First-principles data

Compound, Space group, Method, Result
Y5SbBi4, I4/m, vdW-DF3-opt1, unit-cell volume 603.1 Å³; number of atoms in the cell 20; volume per atom 30.15 Å³
Cd1 Ni4 Y1, F-43m, r2SCAN meta-GGA, unit-cell volume 338.6 Å³; number of formula units Z 4; volume per atom 14.11 Å³
BiSb, Pm-3m, r2SCAN meta-GGA, cell volume 58.53 Å³; number of atoms in the cell 2
Bi2FeGaO6, P1, r²SCAN+U, unit cell volume (Z = 1) 133.6 Å³
Al1 Mo2, I4/mcm, PET-MAD-S 1.6 (machine-learned potential), unit-cell volume 183.2 Å³; number of formula units Z 4
Bi3 Ga5 P1 Sb1, R3m, HSE06 hybrid DFT, "cell volume V (hexagonal axes, 30 atoms) 867.8 Å³"
Ga3Al2N2Sb3, Cm, r2SCAN meta-GGA, unit-cell volume (20 atoms) 402.6 Å³
Li2 Pd1 Si1, F-43m, DFT (PBE), volume of the unit cell 209.8 Å³; number of atoms in the cell 16